Simulation summary

When Li2PbPaBr8 (#2) is calculated with r²SCAN+rVV10, the magnitude of the Pa spin magnetic moment with spin-orbit coupling is 0.89 μ_B and the net spin moment with SOC is 0.94 μB per formula unit. When NiPt5Al2 (#55) is calculated with r2SCAN meta-GGA, the magnitude of the Ni spin magnetic moment with spin-orbit coupling is 0.83 μ_B and the net spin moment with SOC is 1.22 μB per formula unit. When KCr3Te3 (#176) is calculated with r2SCAN meta-GGA, the magnitude of the Cr spin magnetic moment with spin-orbit coupling is 3.47 μ_B. We ran r2SCAN meta-GGA on Li3PuAs2 (#164) and found that its magnitude of the Pu spin magnetic moment with spin-orbit coupling is 4.69 μ_B and its net spin moment with SOC is 4.85 μB per formula unit. When CoRhSn4 (#140) is calculated with r2SCAN meta-GGA, the magnitude of the Co spin magnetic moment with spin-orbit coupling is 1.48 μ_B. We ran r²SCAN+rVV10 on TaNi2Se6 (#12) and found that its magnitude of the Ni spin magnetic moment with spin-orbit coupling is 0.34 μ_B and its net spin moment with SOC is 0.86 μB per formula unit. We ran r2SCAN meta-GGA on Eu3UO6 (R-3) and found that its magnitude of the Eu spin magnetic moment with spin-orbit coupling is 6.40 μ_B and its net spin moment with SOC is 19.94 μB per formula unit. When Fe3Cm(BO3)4 (#155) is calculated with r²SCAN+U, the magnitude of the Fe spin magnetic moment with spin-orbit coupling is 4.03 μ_B and the magnitude of the Cm spin magnetic moment with spin-orbit coupling is 6.29 μ_B. We ran r2SCAN meta-GGA on Gd3ReO8 (#14) and found that its magnitude of the Gd spin magnetic moment with spin-orbit coupling is 6.82 μ_B. We ran r²SCAN+rVV10 on Rb2Pa2UTe6 (#12) and found that its magnitude of the Pa spin magnetic moment with spin-orbit coupling is 1.17 μ_B, its magnitude of the U spin magnetic moment with spin-orbit coupling is 2.57 μ_B and its net spin moment with SOC is 5.74 μB per formula unit. When NpTiS3 (Pnma) is calculated with r2SCAN meta-GGA, the magnitude of the Np spin magnetic moment with spin-orbit coupling is 3.53 μ_B and the magnitude of the Ti spin magnetic moment with spin-orbit coupling is 0.58 μ_B. When EuPb (#123) is calculated with r2SCAN meta-GGA, the magnitude of the Eu spin magnetic moment with spin-orbit coupling is 6.94 μ_B. We ran r2SCAN meta-GGA on ZrTaFe2 (Fm-3m) and found that its magnitude of the Fe spin magnetic moment with spin-orbit coupling is 1.55 μ_B. We ran r²SCAN+U on NiSn(PO4)2 (#11) and found that its magnitude of the Ni spin magnetic moment with spin-orbit coupling is 1.72 μ_B. We ran r²SCAN+rVV10 on Ta4VTe4 (#55) and found that its magnitude of the V spin magnetic moment with spin-orbit coupling is 0.24 μ_B and its net spin moment with SOC is 0.36 μB per formula unit. When YbMo6S8 (R-3) is calculated with r2SCAN meta-GGA, the magnitude of the Yb spin magnetic moment with spin-orbit coupling is 0.28 μ_B and the net spin moment with SOC is 0.61 μB per formula unit. We ran r2SCAN meta-GGA on YAm5N6 (C2/m) and found that its magnitude of the Am spin magnetic moment with spin-orbit coupling is 5.35 μ_B, its magnitude of the N spin magnetic moment with spin-orbit coupling is 0.28 μ_B and its net spin moment with SOC is 29.18 μB per formula unit. We ran r2SCAN meta-GGA on CeAc3N4 (Pmn21) and found that its magnitude of the Ce spin magnetic moment with spin-orbit coupling is 0.70 μ_B. When Cs3Pu3SbS8 (R-3m) is calculated with r²SCAN+rVV10, the magnitude of the Pu spin magnetic moment with spin-orbit coupling is 4.32 μ_B and the net spin moment with SOC is 13.54 μB per formula unit. We ran r²SCAN+U on TlAgPuCl6 (#163) and found that its magnitude of the Pu spin magnetic moment with spin-orbit coupling is 3.71 μ_B. We ran r2SCAN meta-GGA on TlTcF6 (R-3m) and found that its magnitude of the Tc spin magnetic moment with spin-orbit coupling is 1.12 μ_B and its net spin moment with SOC is 1.99 μB per formula unit. We ran r²SCAN+U on Ca2TaVO6 (#2) and found that its magnitude of the V spin magnetic moment with spin-orbit coupling is 1.51 μ_B. We ran r²SCAN+rVV10 on Rb3AgNp2S6 (#12) and found that its magnitude of the Np spin magnetic moment with spin-orbit coupling is 2.78 μ_B. When C15 YbRh2 is calculated with r2SCAN meta-GGA, the magnitude of the Yb spin magnetic moment with spin-orbit coupling is 0.35 μ_B. When Cs2AgYbCl6 (#225) is calculated with r²SCAN+rVV10, the magnitude of the Yb spin magnetic moment with spin-orbit coupling is 0.71 μ_B. We ran r2SCAN meta-GGA on AcMgPuO6 (#149) and found that its magnitude of the Pu spin magnetic moment with spin-orbit coupling is 1.07 μ_B and its net spin moment with SOC is 0.97 μB per formula unit. When Cs3Tl3VBr8 (#166) is calculated with r²SCAN+U+rVV10, the magnitude of the V spin magnetic moment with spin-orbit coupling is 2.63 μ_B. We ran r2SCAN meta-GGA on CaGaTeO6 (#163) and found that its magnitude of the O spin magnetic moment with spin-orbit coupling is 0.16 μ_B and its net spin moment with SOC is 1.00 μB per formula unit. When TaCoGa (#187) is calculated with r2SCAN meta-GGA, the magnitude of the Co spin magnetic moment with spin-orbit coupling is 0.86 μ_B. When Co2AuAl3 (#123) is calculated with r2SCAN meta-GGA, the magnitude of the Co spin magnetic moment with spin-orbit coupling is 0.91 μ_B and the net spin moment with SOC is 1.49 μB per formula unit. We ran r²SCAN+U on Fr2RbVF6 (R-3m) and found that its magnitude of the V spin magnetic moment with spin-orbit coupling is 1.55 μ_B and its net spin moment with SOC is 2.00 μB per formula unit. We ran r2SCAN meta-GGA on GdAu2(SO4)4 (#12) and found that its magnitude of the Gd spin magnetic moment with spin-orbit coupling is 6.88 μ_B and its net spin moment with SOC is 7.96 μB per formula unit.